DFT results

r2SCAN+SOC predicts that Ti4NbN4 in I4/m has a unit cell volume (18 atoms) of 191.8 Å³.
rev-vdW-DF2 gives SnTe in Cmcm a unit cell volume (Z = 4) of 254.7 Å³.
MACE-MPA-0 (machine-learned potential) gives HfSnO4 in P-4m2 a unit cell volume (6 atoms) of 69.04 Å³.
r²SCAN predicts that InGa3As4 in P-43m has a unit cell volume (8 atoms) of 193.0 Å³ and a volume per atom of 24.13 Å³.
r²SCAN predicts that TmPd2Si2 in #139 has a unit cell volume of 166.3 Å³ and a number of formula units Z of 2.
optB86b-vdW predicts that BaCoRhGe2 in #119 has a unit cell volume of 201.0 Å³ and a number of formula units Z of 2.
r²SCAN gives SrCdGa in #12 a unit cell volume of 313.8 Å³ and a number of atoms in the cell of 12.
r²SCAN gives BaCu2S2 in P-3m1 a unit cell volume (Z = 1) of 100.3 Å³ and a volume per atom of 20.06 Å³.
r2SCAN+U predicts that Y2CoF8 in #12 has a unit cell volume (22 atoms) of 290.0 Å³ and a volume per atom of 13.18 Å³.
r²SCAN predicts that Ba4LuSbO8 in Cmmm has a unit cell volume of 469.8 Å³ and a number of formula units Z of 2.
MACE-MPA-0 (machine-learned potential) predicts that MgCd2SeTe2 in #156 has a unit cell volume of 201.9 Å³ and a number of formula units Z of 1.
PET-MAD-S 1.6 (machine-learned potential) gives SnGe3Pb8 in #156 a unit cell volume of 434.5 Å³, a number of formula units Z of 1 and a volume per atom of 36.21 Å³.